At the r2SCAN level, Li4ThU3Se8 in R-3m, No. 166 shows a sizes of spin moments (with spin-orbit coupling, Th) of 0.17 μB and a sizes of spin moments (with spin-orbit coupling, U) of 2.50 μB.

At the r2SCAN+rVV10 level, CuCN2 in Cmcm shows a mean on site force constant (Cu) of 170 N/m, a mean on site force constant (C) of 824 N/m and a mean on site force constant (N) of 485 N/m.

At the r2SCAN shifted to the HSE06 gap level, NaLiCa2F6 in R3, No. 146 shows a refractive index at 589 nm (across c) of 1.41 and a refractive index at 589 nm (along c) of 1.40.

At the HSEsol level, C4H12P10S8 in P-1, No. 2 (external pressure of 2 GPa) shows a theoretical band gap of 0.79 eV.

At the r2SCAN+rVV10 level, FeVSe2 in P21/c shows a hole density of states mass of 2.1 m_e, an effective density of valence states at 300 K of 7.5e+19 per cm³ and a distance to the next valence band of its spin of 0.25 eV.

At the AMSET (r2SCAN's bands fitted to HSE06's, with spin-orbit coupling) level, Ba2ZnTeO6 in Fm-3m, No. 225 (temperature: 300, bands: hse06, carriers: electrons, doping: 19) shows a mobility of electrons at 300 K by AMSET of 110 cm²/(V s), a mobility of electrons at 300 K by AMSET along the second-best axis of 110 cm²/(V s), a share of polar phonons in the pure crystal's scattering of electrons at 300 K of 99 %, a rate at which polar phonons scatter electrons in the pure crystal at 300 K of 60.4 per ps, a mobility with 10¹⁹ electrons per cm³ at 300 K by AMSET of 143 cm²/(V s) and a conductivity with 10¹⁹ electrons per cm³ at 300 K by AMSET of 229 S/cm.

At the r2SCAN+U+rVV10 level, RbTlNiBr4 in P21/m shows a sizes of spin moments (with spin-orbit coupling, Ni) of 1.63 μB.

According to HSE06, Sc4SiTe3 in P2/c, No. 13 has a theoretical band gap with spin-orbit coupling of 0.00 eV.